1. Cu2Eu3Se4 (space group #12): r²SCAN ρ_calc 6.92 g/cm^3, energy above the lowest-energy combination of other phases 63 meV atom⁻¹, cohesive energy (E_coh) 4.29 eV atom⁻¹, density of states at the Fermi level 0.12 per eV per atom